Computed values

## ordered Mg0.75Zn0.25V2O4 [C2, no. 5]
r2SCAN+U shifted to the HSE06 gap results
index of refraction along c at a wavelength of 589 nm: 2.15
refractive index na at 589 nm: 2.16
refractive index n along [010] at λ = 589 nm: 2.31

## Li2ZnGeF6 [R3, no. 146]
r2SCAN shifted to the HSE06 gap results
refractive index for 589 nm light polarised normal to the c axis: 1.66
index of refraction along c at a wavelength of 589 nm: 1.65

## C14H11NO2 [P-1]
r2SCAN+rVV10 shifted to the HSE06 gap results
index of refraction at 589 nm along a principal axis tilted 34° from b: 1.77
refractive index n at 33° from [100] (λ = 589 nm): 1.85
589 nm refractive index for polarization 45° off the c-axis: 1.90

## LiSr3MoO6 (lithium strontium molybdenum oxide) [C2/c, no. 15]
r2SCAN+U shifted to the HSE06 gap results
refractive index n at 18° from [100] (λ = 589 nm): 1.79
refractive index n along [010] at λ = 589 nm: 1.93
589 nm refractive index for polarization 14° off the c-axis: 2.10

## LiMn2TiO6 (lithium manganese titanium oxide) [P1, no. 1]
r2SCAN+U shifted to the HSE06 gap results
refractive index n at 47° from [100] (λ = 589 nm): 2.68
refractive index n at 46° from [100] (λ = 589 nm): 2.73
index of refraction at 589 nm along a principal axis tilted 15° from b: 2.89

## KSr2BiF8 (potassium strontium bismuth fluoride) [I4/mmm, no. 139]
r2SCAN shifted to the HSE06 gap results
refractive index for 589 nm light polarised normal to the c axis: 1.57
index of refraction along c at a wavelength of 589 nm: 1.58

## Zn2(O2)(SeO4)2 [P21/c, no. 14]
r2SCAN shifted to the HSE06 gap results
RI at 589 nm (close to the ab-plane normal): 1.65
refractive index n at 9° from [100] (λ = 589 nm): 1.66
refractive index n along [010] at λ = 589 nm: 1.72

## KAgMgCl4 (potassium silver magnesium chloride) [P21/m, no. 11]
r2SCAN+rVV10 shifted to the HSE06 gap results
refractive index n along [010] at λ = 589 nm: 1.70
refractive index n at 51° from [100] (λ = 589 nm): 1.71
589 nm refractive index for polarization 36° off the c-axis: 1.74

## CsHgVBr6 [C2]
r2SCAN+U+rVV10 shifted to the HSE06 gap results
589 nm refractive index for polarization 26° off the c-axis: 1.89
refractive index n at 27° from [100] (λ = 589 nm): 1.99
refractive index n for 589 nm light polarised nearly perpendicular to (010): 2.01

## NaBiMnCl6 (sodium bismuth manganese chloride) [P-31c, no. 163]
r2SCAN+U+rVV10 shifted to the HSE06 gap results
refractive index for 589 nm light polarised normal to the c axis: 1.98
index of refraction along c at a wavelength of 589 nm: 1.91

## AcMoO4 (actinium molybdenum oxide) [I41/a, no. 88]
r2SCAN+U shifted to the HSE06 gap results
refractive index for 589 nm light polarised normal to the c axis: 2.24
index of refraction along c at a wavelength of 589 nm: 2.09

## Rb2Tl3NpO6 (rubidium thallium neptunium oxide) [C2/m, no. 12]
r2SCAN shifted to the HSE06 gap results
refractive index n at 7° from [100] (λ = 589 nm): 2.18
refractive index n along [010] at λ = 589 nm: 2.21
RI at 589 nm (close to the ab-plane normal): 2.27